Computed values

formula & symmetry & theory & remark & result \\
\hline
monoclinic Cl (elemental chlorine) & P2$_{1}$/c & HSE06+D3 & doubtful: it relaxed to a cell whose proportions differ from the given one's by over 8% & unit cell volume 130.4 Å³; number of atoms in the cell 4 \\
monoclinic Na$_{2}$YSbSe$_{4}$ & P2/m & DFT (LDA) & - & unit cell volume 193.3 Å³; number of atoms in the cell 8 \\
Ba2PI2 & C2/m & r²SCAN+rVV10 & - & unit cell volume 823.6 Å³; number of atoms in the cell 20; volume per atom 41.18 Å³ \\
monoclinic Au$_{3}$Cu$_{2}$ & C2/m & DFT (r2SCAN) & - & unit cell volume (10 atoms) 152.5 Å³ \\
K2Zn5As4 & Cmcm & r²SCAN+rVV10 & - & unit cell volume (Z = 4) 928.8 Å³ \\
Au & Im-3m & DFT-PBEsol & - & unit cell volume (2 atoms) 34.61 Å³ \\
tetragonal LiBiHf$_{2}$O$_{6}$ & P4/mmm & DFT (r2SCAN) & - & unit cell volume 135.4 Å³; number of atoms in the cell 10 \\
orthorhombic KSnCl$_{3}$ (potassium tin trichloride) & Cmc2$_{1}$ & r²SCAN+rVV10 & - & unit cell volume (20 atoms) 583.6 Å³; volume per atom 29.18 Å³ \\
LiZnAlO3 & C2/m & hybrid DFT (HSE06) & - & unit cell volume (Z = 4) 207.1 Å³; volume per atom 8.630 Å³ \\
monoclinic PtTi$_{2}$Te$_{4}$ & Cm & r²SCAN+rVV10 & - & unit cell volume (154 atoms) 4033 Å³ \\
orthorhombic ZnV$_{2}$O$_{4}$(OH)$_{2}$ & Pnma & r²SCAN+U & - & unit cell volume 413.6 Å³; number of atoms in the cell 44 \\
ZrO2 & P42/nmc & DFT (r2SCAN) & - & unit cell volume (Z = 2) 67.81 Å³; volume per atom 11.30 Å³ \\
tetragonal LaAl$_{3}$Si$_{4}$ & P$\bar{4}$m2 & DFT (r2SCAN) & - & unit cell volume (8 atoms) 152.2 Å³ \\
rhombohedral Mg$_{2}$LaAu$_{2}$Ga$_{2}$ & R$\bar{3}$m & DFT-PBEsol & - & unit cell volume (hexagonal axes) 438.1 Å³; number of formula units Z 3 \\
hexagonal BaAl$_{5}$ & P6/mmm & DFT (LDA) & - & unit cell volume (Z = 1) 130.8 Å³ \\
zinc-blende lithium iodide & F$\bar{4}$3m & r²SCAN+rVV10 & - & unit cell volume 256.6 Å³; number of formula units Z 4 \\
scheelite lutetium orthoniobate & I4$_{1}$/a & DFT-PBEsol & - & unit cell volume 281.7 Å³; number of formula units Z 4 \\
trigonal Sr$_{2}$H$_{3}$Br & P$\bar{3}$m1 & WC & - & unit cell volume (6 atoms) 103.6 Å³ \\
orthorhombic CdGaAsS & Pca2$_{1}$ & HSE06+D3 & - & unit cell volume (16 atoms) 369.9 Å³; volume per atom 23.12 Å³ \\
VW2Pd12 & I4/m & BEEF-vdW & - & unit cell volume (30 atoms) 459.7 Å³ \\
tetragonal Rb$_{2}$Sr(O$_{2}$)$_{2}$Ne & I$\bar{4}$2d & DFT (r2SCAN) & - & unit cell volume 567.0 Å³; number of formula units Z 4; volume per atom 17.72 Å³ \\
Fe2Pd4CuPt & Cmmm & EAM (force field) & - & unit cell volume (Z = 2) 217.3 Å³ \\
orthorhombic Pb$_{4}$Sn$_{2}$S$_{2}$TeSe$_{3}$ & Amm2 & MACE-MPA-0 (machine-learned potential) & - & unit cell volume 714.3 Å³; number of formula units Z 2 \\
trigonal Rb$_{2}$NaFeH$_{6}$ & P$\bar{3}$m1 & SevenNet-0 (machine-learned potential) & - & unit cell volume 161.1 Å³; number of formula units Z 1 \\